Within r2SCAN+U shifted to the HSE06 gap, Cr3W(PO4)6 in P1, triclinic is found to have a refractive index at 589 nm (at 29° from a) of 2.65, a refractive index at 589 nm (at 11° from c) of 2.79 and a refractive index at 589 nm (at 52° from b) of 2.86.
Within r2SCAN shifted to the HSE06 gap, ordered KLi2Sb0.5As0.5 in Pmm2, orthorhombic is found to have a refractive index at 589 nm (along a) of 2.73, a refractive index at 589 nm (along b) of 2.95 and a refractive index at 589 nm (along c) of 2.99.
Within r2SCAN+rVV10 shifted to the HSE06 gap, ordered Hg0.2Cd0.8Se in P3m1, trigonal is found to have a refractive index at 589 nm (across c) of 2.70 and a refractive index at 589 nm (along c) of 2.73.
K4AuBr2Cl in P2/m, monoclinic was studied in r2SCAN+rVV10 shifted to the HSE06 gap, where its refractive index at 589 nm (at 7° from c) equals 1.80, its refractive index at 589 nm (nearly perpendicular to the bc plane) equals 1.81 and its refractive index at 589 nm (along b) equals 1.84.
BaHf(PO4)2 in P-3, trigonal was studied in r2SCAN shifted to the HSE06 gap, where its refractive index at 589 nm (across c) equals 1.69 and its refractive index at 589 nm (along c) equals 1.71.
Within r2SCAN+rVV10 shifted to the HSE06 gap, AgBi2SbS5 in Cmc2_1, orthorhombic is found to have a refractive index at 589 nm (along a) of 4.66, a refractive index at 589 nm (along b) of 4.08 and a refractive index at 589 nm (along c) of 3.82.
Within r2SCAN shifted to the HSE06 gap, ScSbO4 in I4_1md, tetragonal is found to have a refractive index at 589 nm (across c) of 1.99 and a refractive index at 589 nm (along c) of 2.08.
C6H16GaNO in P2_1, monoclinic was studied in r2SCAN+rVV10 shifted to the HSE06 gap, where its refractive index at 589 nm (along b) equals 1.57, its refractive index at 589 nm (at 5° from c) equals 1.58 and its refractive index at 589 nm (nearly perpendicular to the bc plane) equals 1.61.
Sr2Fe2O5 in Pbam, orthorhombic was studied in r2SCAN+U shifted to the HSE06 gap, where its refractive index at 589 nm (along a) equals 2.15, its refractive index at 589 nm (along b) equals 2.17 and its refractive index at 589 nm (along c) equals 2.23.
Within r2SCAN+rVV10 shifted to the HSE06 gap, C8H12FeK2N12 in R-3 is found to have a refractive index at 589 nm (across c) of 1.71 and a refractive index at 589 nm (along c) of 1.63.
Within r2SCAN+U shifted to the HSE06 gap, NiFe2(PO4)2 in P2_1/c, monoclinic is found to have a refractive index at 589 nm (at 42° from a) of 1.73, a refractive index at 589 nm (at 42° from c) of 1.78 and a refractive index at 589 nm (along b) of 1.79.
CsLi2OsBr8 in P-1 was studied in r2SCAN+rVV10 shifted to the HSE06 gap, where its refractive index at 589 nm (at 24° from a) equals 1.46, its refractive index at 589 nm (at 23° from c) equals 1.65 and its refractive index at 589 nm (at 41° from b) equals 2.13.
Within r2SCAN+rVV10 shifted to the HSE06 gap, C4H12Cl3N4O2Rh in P-1, triclinic is found to have a refractive index at 589 nm (at 42° from c) of 1.72, a refractive index at 589 nm (at 35° from b) of 1.74 and a refractive index at 589 nm (at 18° from a) of 1.80.
Within r2SCAN+rVV10 shifted to the HSE06 gap, CsSbS6 in P21/c is found to have a refractive index at 589 nm (along b) of 2.38, a refractive index at 589 nm (at 36° from a) of 2.64 and a refractive index at 589 nm (at 17° from c) of 2.80.
Within r2SCAN shifted to the HSE06 gap, Ca5V3O13 in P6_3/m, hexagonal is found to have a refractive index at 589 nm (across c) of 1.93 and a refractive index at 589 nm (along c) of 1.90.
Within r2SCAN+U shifted to the HSE06 gap, Ho2NiB4O10 in P2_1/c, monoclinic is found to have a refractive index at 589 nm (along b) of 1.82, a refractive index at 589 nm (at 42° from c) of 1.83 and a refractive index at 589 nm (at 43° from a) of 1.86.
Within r2SCAN+rVV10 shifted to the HSE06 gap, PdTeBrCl in P-1, triclinic is found to have a refractive index at 589 nm (at 20° from c) of 3.78, a refractive index at 589 nm (at 42° from b) of 4.48 and a refractive index at 589 nm (at 39° from a) of 4.72.
tin monoselenide in P2_1/m, monoclinic was studied in r2SCAN+rVV10 shifted to the HSE06 gap, where its refractive index at 589 nm (perpendicular to the ab plane) equals 4.89, its refractive index at 589 nm (along a) equals 5.29 and its refractive index at 589 nm (along b) equals 5.76. In the lab, SnSe (Pnma) shows a refractive index of 3.8 (at 589 nm).
Tl(NO3)2 in P1, triclinic was studied in r2SCAN shifted to the HSE06 gap, where its refractive index at 589 nm (at 53° from c) equals 1.73, its refractive index at 589 nm (at 14° from b) equals 1.78 and its refractive index at 589 nm (at 40° from c) equals 1.80.
Within r2SCAN+U shifted to the HSE06 gap, TlCdMoF7 in Cmcm is found to have a refractive index at 589 nm (along a) of 1.72, a refractive index at 589 nm (along b) of 1.73 and a refractive index at 589 nm (along c) of 1.69.
Within r2SCAN shifted to the HSE06 gap, Zn2Te2O7 in P1, triclinic is found to have a refractive index at 589 nm (at 36° from b) of 2.00, a refractive index at 589 nm (at 33° from a) of 2.10 and a refractive index at 589 nm (at 7° from c) of 2.15.
Within r2SCAN shifted to the HSE06 gap, K2BiHgO4 in C2 is found to have a refractive index at 589 nm (along b) of 2.32, a refractive index at 589 nm (at 8° from c) of 2.84 and a refractive index at 589 nm (nearly perpendicular to the bc plane) of 2.94.
MgCdTi2O6 in R3 was studied in r2SCAN shifted to the HSE06 gap, where its refractive index at 589 nm (across c) equals 2.23 and its refractive index at 589 nm (along c) equals 2.07.
Within r2SCAN shifted to the HSE06 gap, Nd2Ti2O5S2 in I4/mmm, tetragonal is found to have a refractive index at 589 nm (across c) of 2.50 and a refractive index at 589 nm (along c) of 2.53.
Within r2SCAN shifted to the HSE06 gap, NaOsO4 in I41/a is found to have a refractive index at 589 nm (across c) of 1.90 and a refractive index at 589 nm (along c) of 2.41.
C26H22Bi2Br6S4 in P-1 was studied in r2SCAN+rVV10 shifted to the HSE06 gap, where its refractive index at 589 nm (at 48° from b) equals 1.98, its refractive index at 589 nm (at 32° from c) equals 2.15 and its refractive index at 589 nm (at 33° from a) equals 2.93.
Within r2SCAN+rVV10 shifted to the HSE06 gap, C6H5N3O3 in P2_1/c, monoclinic is found to have a refractive index at 589 nm (at 49° from c) of 1.54, a refractive index at 589 nm (at 34° from a) of 1.76 and a refractive index at 589 nm (along b) of 2.00.
Within r2SCAN shifted to the HSE06 gap, Y(OH)Se in P2_1/m, monoclinic is found to have a refractive index at 589 nm (perpendicular to the ab plane) of 2.20, a refractive index at 589 nm (along b) of 2.24 and a refractive index at 589 nm (along a) of 2.49.
Within r2SCAN+U+rVV10 shifted to the HSE06 gap, SrCdMn2Cl8 in P2/m, monoclinic is found to have a refractive index at 589 nm (at 44° from c) of 1.82, a refractive index at 589 nm (at 45° from a) of 1.84 and a refractive index at 589 nm (along b) of 1.84.
Within r2SCAN shifted to the HSE06 gap, NaLiNpO4 in Imma, orthorhombic is found to have a refractive index at 589 nm (along a) of 1.75, a refractive index at 589 nm (along b) of 2.07 and a refractive index at 589 nm (along c) of 1.99.
K2AcUS4 in P2/m, monoclinic was studied in r2SCAN+rVV10 shifted to the HSE06 gap, where its refractive index at 589 nm (along b) equals 1.79, its refractive index at 589 nm (at 7° from a) equals 2.05 and its refractive index at 589 nm (nearly perpendicular to the ab plane) equals 2.08.
ScSnO2F in P4mm, tetragonal was studied in r2SCAN shifted to the HSE06 gap, where its refractive index at 589 nm (across c) equals 2.19 and its refractive index at 589 nm (along c) equals 2.12.